Simulation summary

- orthorhombic Na3AgO2 (Ibam): DFT-HSE06 unit cell volume 351.1 Å³, number of atoms in the cell 24
- monoclinic Ti6FeCo (C2/m): DFT-r2SCAN cell volume (16 atoms) 236.8 Å³, volume per atom 14.80 Å³
- orthorhombic PbSnS2 (Pmc2_1): DFT-r2SCAN unit cell volume (Z = 2) 208.6 Å³, volume per atom 26.08 Å³
- triclinic Ti2CrSn4 (P-1): DFT-r2SCAN volume of the unit cell 1201 Å³, number of formula units Z 8
- n = 2 Ruddlesden–Popper Sr3Ti2O7: DFT-HSE06 volume of the unit cell 307.4 Å³, number of atoms in the cell 24, volume per atom 12.81 Å³
- monoclinic ordered Ge0.25Si0.75O2 (C2): PET-OMAD-S (machine-learned potential) volume of the unit cell 353.5 Å³, number of atoms in the cell 24
- V5AgC2 (Immm): BEEF-vdW volume of the conventional unit cell 191.3 Å³, number of atoms in the cell 16
- tetragonal LaMnFeSn2 (I-4m2): DFT-PBEsol (remark: not the ground state) unit cell volume (Z = 2) 213.9 Å³
- monoclinic SnGeTe (P2_1/m): r2SCAN+rVV10 cell volume 189.0 Å³, number of formula units Z 2, volume per atom 31.49 Å³
- rhombohedral K3SbTe3 (R3m): HSE06+D3 conventional cell volume (hexagonal axes, 21 atoms) 750.1 Å³
- Cu2MnSnTe4 (I-42m): r2SCAN+rVV10 unit cell volume 462.2 Å³, number of formula units Z 2
- ScCu4In (F-43m): rMS-RPBEl cell volume 349.0 Å³, number of atoms in the cell 24